Calculated properties

HSEsol predicts that Cu16 Hg8 Po1 Si7 Te32 [Cm, No. 8] has a volume of the unit cell (Z = 2) of 3565 Å³. DFT (PBE) predicts that Ba2 Fe1 O6 V1 [P4/mmm, No. 123] has a volume of the unit cell (10 atoms) of 128.3 Å³ and a volume per atom of 12.83 Å³. PET-OMAD-S (machine-learned potential) gives Al5 As1 Se1 Te3 [Imm2, No. 44] a volume of the unit cell (Z = 2) of 439.1 Å³. DFT (r2SCAN) gives Na2PtGe3 [P63/mmc] a volume of the unit cell of 217.0 Å³ and a number of atoms in the cell of 12. DFT (PBEsol) gives cubic calcium titanium trioxide [Pm-3m, No. 221] a volume of the unit cell of 56.54 Å³, a number of formula units Z of 1 and a volume per atom of 11.31 Å³. r2SCAN+D3(BJ) predicts that rhombohedral yttrium oxide chloride has a volume of the unit cell (hexagonal axes, 18 atoms) of 345.0 Å³. DFT (r2SCAN) predicts that Al4 N1 P1 Sb2 [R3m, No. 160] has a volume of the unit cell (hexagonal axes, 24 atoms) of 527.9 Å³. DFT (PBE) predicts that Bi3 Lu3 Zr2 [P63/mcm, No. 193] has a volume of the unit cell of 412.5 Å³ and a number of formula units Z of 2. optPBE-vdW gives Mo1 Rh1 Ta6 [Cmmm, No. 65] a volume of the unit cell of 277.8 Å³, a number of atoms in the cell of 16 and a volume per atom of 17.36 Å³. DFT-LDA gives Ge1 Si1 Ta1 [I4mm, No. 107] a volume of the unit cell of 89.05 Å³ and a number of formula units Z of 2. hybrid DFT (HSE06) gives potassium auride [Fm-3m, No. 225] a volume of the unit cell of 321.1 Å³ and a number of atoms in the cell of 8. r2SCAN+rVV10 gives F2 Se3 Zn4 [I41/amd, No. 141] a volume of the unit cell of 697.0 Å³ and a number of formula units Z of 4. DFT (PBEsol) gives Re1 Sc17 Zr18 [P312, No. 149] a volume of the unit cell of 806.0 Å³, a number of formula units Z of 1 and a volume per atom of 22.39 Å³. hybrid DFT (HSE06) predicts that Ag1 Li1 Mo1 O4 [I-4, No. 82] has a volume of the unit cell (14 atoms) of 226.6 Å³. DFT (r2SCAN) gives Au5 Cs7 O2 [Immm, No. 71] a volume of the unit cell of 1004 Å³, a number of atoms in the cell of 28 and a volume per atom of 35.86 Å³. DFT (r2SCAN) gives MgBe2 [P6/mmm] a volume of the unit cell (3 atoms) of 37.89 Å³. r2SCAN+rVV10 gives F2 N1 Re1 Se1 Y1 [P1, No. 1] a volume of the unit cell (Z = 4) of 391.2 Å³. GFN1-xTB (tight binding) gives nickel monosilicide [P63/mmc, No. 194] a volume of the unit cell of 65.91 Å³, a number of atoms in the cell of 4 and a volume per atom of 16.48 Å³. r2SCAN+rVV10 gives Cl8 Cs2 Hg2 Pd1 [C2/m, No. 12] a volume of the unit cell (Z = 2) of 749.1 Å³ and a volume per atom of 28.81 Å³. MACE-MPA-0 (machine-learned potential) predicts that RbLiNb2O6 [R3] has a volume of the unit cell (hexagonal axes) of 508.8 Å³ and a number of atoms in the cell of 30. PET-OMat-S (machine-learned potential) predicts that Ge1 Si3 [C2/m, No. 12] has a volume of the unit cell of 338.1 Å³ and a number of formula units Z of 4. optB88-vdW gives PbSn3Te4 [Cmmm] a volume of the unit cell (16 atoms) of 537.3 Å³. MACE-MPA-0+D3(BJ) (machine-learned potential) predicts that α-quartz SiO2 [P3221] has a volume of the unit cell (Z = 3) of 113.8 Å³. PBE+D3(BJ) gives Hf1 Nb1 Se4 [P2/m, No. 10] a volume of the unit cell (6 atoms) of 133.2 Å³. r2SCAN0 gives Ba2 Hf1 O4 [I4/mmm, No. 139] a volume of the unit cell of 231.4 Å³ and a number of atoms in the cell of 14. DFT (PBEsol) gives Cs1 Rb1 Se3 [Cmc21, No. 36] a volume of the unit cell (20 atoms) of 686.1 Å³. revTPSS gives Li1 Na1 O1 S1 [P3m1, No. 156] a volume of the unit cell (8 atoms) of 133.8 Å³. WC predicts that Ag2 Li1 S4 Sb1 [I-42m, No. 121] has a volume of the unit cell of 370.4 Å³ and a number of formula units Z of 2. MACE-MPA-0 (machine-learned potential) gives Co2 Ga1 Ti1 [P4/mmm, No. 123] a volume of the unit cell of 49.78 Å³ and a number of atoms in the cell of 4. SevenNet-0 (machine-learned potential) gives Co2 Ni1 Si6 [I4/mmm, No. 139] a volume of the unit cell (Z = 2) of 233.8 Å³. EAM (force field) gives Fe5 Ni3 [Cmmm, No. 65] (remark: doubtful: it relaxed to a cell whose proportions differ from the given one's by over 8%) a volume of the unit cell of 185.7 Å³ and a number of atoms in the cell of 16. DFT (r2SCAN) predicts that B2 Ga1 O6 Y1 [R-3, No. 148] has a volume of the unit cell (hexagonal axes, 30 atoms) of 304.5 Å³.